Al2 La1 Pd4 Zn1 in R-3m was studied in r²SCAN, where its L* (CIELAB colour) equals 83, its redness (a*) equals 6, its yellowness (b*) equals 13 and its CIELAB chroma C* equals 14.

Within SCAN+rVV10, Pd1 Sb3 Sc2 in P-4m2 (+0.75% isotropic strain within the (001) plane) is found to have a density of states within about 0.2 eV of the Fermi energy of 0.622 states/eV per atom, a strain energy of 1.097 meV/atom and a mean in-plane stress σ∥ (positive = tensile) of 1.064 GPa.

Within r2SCAN with HSE06 band edges, manganese at the copper position (Mn_Cu) in As1 Cu3 S4 in I-42m (defect at 4d (0, 0.5, 0.25), synthesis conditions under which it forms most readily) (remark: further charges may be stable) is found to have a midgap formation energy of 2.04 eV.

Within r2SCAN with HSE06 band edges, an aluminum vacancy (V_Al) in chalcopyrite silver aluminum sulfide (in the growth limit that most favours this defect) is found to have a formation energy (charge +3, Fermi level at VBM) of 1.69 eV, a formation energy (charge +1, Fermi level at VBM) of 1.85 eV, a formation energy (charge 0, Fermi level at VBM) of 2.67 eV, a formation energy (charge -2, Fermi level at VBM) of 5.51 eV and a formation energy (charge -3, Fermi level at VBM) of 7.64 eV.

Within r²SCAN, O6 Pb1 Si1 Te1 in P312 (keeping the PbGeTeO6 lattice) is found to have a frequency of the lowest Γ-point optical mode (negative values denote imaginary frequencies) of 69.86 cm^-1, a direction-averaged optical dielectric constant of 4.004, a long-wavelength refractive index n∞ averaged over polarisation directions of 2.001 and a birefringence (ne − no) of -0.035.

Ho1 Ni1 Sn1 in Pnma was studied in r²SCAN, where its ρ × λ (worst axis) equals 24.9 ×10⁻¹⁶ Ω m².

As1 B4 P1 Sb2 in I-42m (+3% biaxial (001) strain at constant perpendicular cell length) was studied in HSE12, where its computed band gap Eg equals 1.4 eV.

Within r2SCAN+rVV10, Co2 Cs2 Pt1 Se4 in Fmmm is found to have a convex hull distance ΔE_hull of 58 meV/atom, an E_coh of 3.88 eV per atom, a theoretical density of 6.16 g/cc and a formation energy with SOC of -0.703 eV per atom.

Within r2SCAN shifted to the HSE06 gap, K3 Np2 S6 Ti1 in C2/m is found to have a n(589 nm) at 30° from the b axis of 0.98, a principal refractive index at 589 nm (30° from a) of 1.85 and an index of refraction at 589 nm for light polarized perpendicular to the ab-plane of 2.25.

Fe3 Y1 in P63/mmc was studied in r²SCAN, where its Y RMS displacement per axis at 298 K equals 0.077 Å and its Fe RMS displacement per axis at 298 K equals 0.081 Å.

B5 P3 Sb2 in R3m was studied in PET-MAD-S 1.6 (machine-learned potential), where its frequency of the lowest Γ-point optical mode (negative values denote imaginary frequencies) equals 79.77 cm^-1.

Ca3 P4 Si2 in P21/c was studied in r²SCAN, where its first-order pressure coefficient of the electronic gap equals -41.6 meV/GPa, its computed V(dE_g/dV) equals 2.57 eV, its computed logarithmic volume derivative of the minimum direct bandgap equals 2.63 eV and its bulk modulus under hydrostatic loading equals 61.7 GPa.

Within r2SCAN with HSE06 band edges, lanthanum at the strontium position (La_Sr) in Ba1 O2 Se2 Sr1 Zn2 in P3m1 (in the growth limit that most favours this defect) is found to have a formation energy (charge +1, Fermi level at VBM) of -2.11 eV and a formation energy (charge 0, Fermi level at VBM) of 1.00 eV.

Within r2SCAN with HSE06 band edges, fluorine at the selenium position (F_Se) in Cu2 Hg1 S1 Se3 Si1 in Cm (Wyckoff 2a (0.64, 0, 0.21), at the chemical potential limit that most favors the defect) is found to have a formation energy (charge +1, Fermi level at VBM) of 0.47 eV and a formation energy (charge -1, Fermi level at VBM) of 2.24 eV.

Ag1 Cl4 Cs2 Li1 in P4mm was studied in r2SCAN+rVV10, where its electron DOS mass mde equals 0.42 m_0, its effective density of states at the conduction band edge at 300 K equals 6.9e+18 cm⁻³, its energy separation between the two lowest conduction bands equals 1.33 eV, its hole effective mass equals 1.9 m_0, its hole DOS effective mass equals 3.1 m_0 and its NV (300 K) equals 1.4e+20 cm⁻³.

Al1 Ca4 Si3 in Imm2 was studied in GGA-PBEsol, where its incompressibility equals 51 GPa.

Within r2SCAN+rVV10, Br2 Po2 Th1 in C2/m (T = 300 K) is found to have a lattice thermal conductivity κL in the a direction of 1.2 W/mK, a lattice thermal conductivity along the b axis of 1.0 W/mK and a κ_lat (c axis) of 0.97 W/mK.

The vacancy–fluorine complex (V_Y–F_O) in bixbyite yttrium oxide was studied in HSE (remark: at or just beyond a band edge in HSE06), where its ε(2-/4-) − Ev equals 5.90 eV and its Ec − ε(2-/4-) equals -0.25 eV.

Within r²SCAN, Nb4 Pd1 S8 in P63/mmc (remark: metallic, and in good metals electrons carry most of the heat) is found to have a B/G of 2.07, a longitudinal acoustic velocity of 5.12 km/s, a transverse elastic wave velocity vt of 2.78 km/s, an average speed of sound of 3.10 km/s, a ΘD of 349 K and a minimum phonon thermal conductivity of 0.85 W/mK.

orthorhombic ScGe2 (010)/cubic AlSb (100) was studied in r2SCAN+rVV10, where its shortest interfacial contact distance equals 2.53 Å and its dipole-induced potential shift at the interface equals -0.07 eV.

Neutral cobalt on the platinum site (Co_Pt) in Co4 Fe3 Pt1 in I4/mmm (32-atom host supercell) was studied in r²SCAN, where its mean outward relaxation of the nearest neighbours around the defect equals -0.037 Å and its greatest distance moved by any host atom equals 0.085 Å.

Au5 F21 Ho2 in P-1 was studied in r²SCAN (remark: 4f levels left out), where its convex hull distance ΔE_hull equals 0.0 meV/atom, its theoretical density equals 6.88 g/cc and its formation energy with SOC equals -2.149 eV per atom.

Ga1 Ni2 Sb1 Zr2 in I-42d was studied in r²SCAN, where its C11 equals 256 GPa, its C12 equals 77.3 GPa, its C13 equals 76.3 GPa, its C33 equals 252 GPa, its C44 equals 76.4 GPa and its C66 equals 77.2 GPa.

Within r²SCAN, KICl2 (potassium dichloroiodate) in P63/mmc is found to have a computed band gap Eg of 2.3 eV.

Within r²SCAN, Co1 Fe1 In1 in P63/mmc is found to have a V/N of 14 Å³ per atom.

Within r2SCAN+U+rVV10, K3MnIn3Br8 in R-3m is found to have a hole eff. mass (ab plane) of 1.3 m_0 and a mh* along c of 8.6 m_0.

Within r²SCAN, Ga3 Sb3 Y10 in P-62m is found to have an Y 4d electron count per atom (filled states) of 2.0, a centre of gravity of the occupied Y 4d states with respect to the Fermi energy of -1.68 eV, a Ga 4s electron count per atom (filled states) of 1.2, a centre of gravity of the occupied Ga 4s states with respect to the Fermi energy of -5.98 eV, a Ga 4p electron count per atom (filled states) of 2.6 and a centre of gravity of the occupied Ga 4p states with respect to the Fermi energy of -1.33 eV.

Within r2SCAN+rVV10 shifted to the HSE06 gap, Cs2TiCl2F4 in C2/m is found to have a long-wavelength refractive index of 1.66, a high-frequency dielectric constant of 2.76, a n at 589 nm of 1.69, an optical birefringence (λ → ∞) of 0.124, a Δn at 589 nm of 0.145 and an Abbe number of 34.

Si0.67Ca0.33O1.26N0.28 glass was studied in r2SCAN+rVV10 (remark: a learned potential made the glass), where its constant-volume specific heat (harmonic approximation, 500 K) equals 0.919 J g⁻¹ K⁻¹ and its constant-volume specific heat (harmonic approximation, 600 K) equals 0.971 J g⁻¹ K⁻¹.

CoCrTe4 in P2/m was studied in r2SCAN+rVV10, where its C44 equals 25.7 GPa, its C55 equals 13.3 GPa, its C66 equals 14.5 GPa, its C15 equals 0.0 GPa, its C25 equals 7.4 GPa and its C35 equals -9.3 GPa.

Al4 Cd1 P4 Se1 in R3m (T = 300 K) was studied in r²SCAN, where its cubic-to-harmonic force ratio in percent at classical thermal displacements equals 16, its percentage contribution of four-phonon processes to the scattering of heat-carrying phonons equals 15 and its percent of lattice heat conduction due to interband phonon tunneling equals 1.

The (100) surface of Ga2 O5 Sr2 in Pbca was studied in r²SCAN, where its surface IP equals 4.9 eV.